Calculated properties

With PBE+D3, we obtain for Bi$_{2}$Sb$_{2}$Se$_{3}$Te$_{3}$ [C2/m, No. 12] a volume of the unit cell of 623.5 Å³, a number of formula units Z of 2 and a volume per atom of 31.17 Å³.

Calculations on AlKSi [P4/nmm, No. 129] with r2SCAN meta-GGA yield a unit cell volume of 149.4 Å³ and a number of formula units Z of 2.

Calculations on Cd$_{2}$Co$_{3}$N$_{2}$Ni$_{3}$ [P4mm, No. 99] with PET-OMat-S (machine-learned potential) yield a volume of the unit cell of 114.6 Å³ and a number of atoms in the cell of 10.

Calculations on NiWO4 [P2/c] with LAK yield a unit cell volume (Z = 2) of 131.0 Å³.

With r2SCAN meta-GGA, we obtain for AsNaZn [P4/nmm, No. 129] a unit cell volume (Z = 2) of 121.2 Å³.

Calculations on CoLu$_{6}$O$_{24}$V$_{5}$ [Imm2, No. 44] with r2SCAN+U yield a unit cell volume of 936.7 Å³ and a number of formula units Z of 2.

With r2SCAN meta-GGA, we obtain for CaPt2Al3 [P6/mmm] a unit-cell volume of 320.8 Å³ and a number of formula units Z of 3.

With r2SCAN+U, we obtain for huntite-type B$_{4}$Cr$_{3}$NdO$_{12}$ a volume of the unit cell (hexagonal axes, Z = 3) of 594.0 Å³ and a volume per atom of 9.900 Å³.

Calculations on Ca$_{4}$HfSi$_{4}$O$_{14}$·5H$_{2}$O [P1, No. 1] with r2SCAN+rVV10 yield a unit cell volume (38 atoms) of 384.6 Å³.

With HSE06 hybrid DFT, we obtain for AuNa$_{2}$RbS$_{2}$ [C2/m, No. 12] a unit cell volume (12 atoms) of 332.5 Å³.

Calculations on PrYCo4 [F-43m] with r2SCAN meta-GGA yield a unit-cell volume of 383.8 Å³ and a number of formula units Z of 4.

Calculations on As$_{4}$LiPt$_{3}$Sr$_{2}$ [P-4m2, No. 115] with HSEsol yield a conventional cell volume (10 atoms) of 193.3 Å³ and a volume per atom of 19.33 Å³.